Simulation summary

Within PBEsol, Cs2Ca2Cl5Br (space group Cmmm) is found to have a volume of the unit cell of 631.7 Å³, a number of formula units Z of 2 and a volume per atom of 31.59 Å³.
IrPtCuAl3 (space group Cmmm) was studied in PBEsol, where its unit cell volume (48 atoms) equals 653.1 Å³.
MgFeH₄ (space group Cmcm, orthorhombic) was studied in r2SCAN, where its unit cell volume (24 atoms) equals 168.5 Å³.
ordered Mg₀.₂₅Zn₀.₇₅O (space group Pmmm, orthorhombic) was studied in SevenNet-0 (machine-learned potential), where its cell volume V (8 atoms) equals 80.47 Å³.
NaTaO₃ (space group R3c, rhombohedral) was studied in r2SCAN, where its unit cell volume (hexagonal axes) equals 354.3 Å³, its number of atoms in the cell equals 30 and its volume per atom equals 11.81 Å³.
CsAuSe (space group Cmcm, orthorhombic) was studied in LDA, where its cell volume (Z = 4) equals 394.3 Å³.
SnSeS (space group P3m1, trigonal) was studied in HSE06+D3, where its cell volume (Z = 1) equals 69.57 Å³.
CrHf₃S₆ (space group R-3, rhombohedral) was studied in r2SCAN, where its unit-cell volume (hexagonal axes, 30 atoms) equals 608.4 Å³.
CdZnSn₂Sb₄ (space group I-4, tetragonal) was studied in r2SCAN, where its unit cell volume equals 531.7 Å³ and its number of formula units Z equals 2.
ZnCdC₂O₆ (space group R-3, rhombohedral) was studied in PBEsol, where its volume of the conventional unit cell (hexagonal axes) equals 310.8 Å³ and its number of formula units Z equals 3.
CsMn2P2 (space group I4/mmm) was studied in r2SCAN, where its unit cell volume equals 243.7 Å³, its number of formula units Z equals 2 and its volume per atom equals 24.37 Å³.
Within r2SCAN, CuNi₃S₄ (space group P-43m, cubic) is found to have a cell volume (8 atoms) of 129.7 Å³ and a volume per atom of 16.21 Å³.